Cs2SrP2O7 (No. 15) | HSE06 | calculated direct band gap 6.74 eV | calculated fundamental gap including spin–orbit effects 6.74 eV
Sr5Al6 (No. 187) | r2SCAN | formation energy -0.26 eV atom⁻¹
a-ZrO2–PbTi interface | r2SCAN (remark: a learned potential made the glass; this method failed a lab check: effective work function on HfO₂) | EWF 3.887 eV
La6MgGe2S14 (No. 143) | r2SCAN | formation energy -1.95 eV atom⁻¹
Y3BiO4Se2 (No. 38) | mBEEF | volume per atom 17.9 Å³/atom
ordered AuIn0.5Ga0.5O3 (No. 15), 300 K | r2SCAN | intragranular κ_lat along the a axis (grain size 100 nm) 3.3 W/m·K | intragranular κ_lat along the b axis (grain size 100 nm) 3.5 W/m·K | intragranular κ_lat along the c axis (grain size 100 nm) 1.9 W/m·K
SnS2 (No. 227), aluminum on the tin site | DD-RSH-CAM | transition level ε(+1/-1) measured from the VBM 0.92 eV | transition level ε(+1/-1) measured down from the CBM 1.58 eV
Na2InAsTe4 (No. 10) | r2SCAN+rVV10 shifted to the HSE06 gap | RI at 589 nm (close to the ab-plane normal) 4.21 | index of refraction for b-polarized light (589 nm) 5.19 | principal refractive index at 589 nm (4° from a) 5.01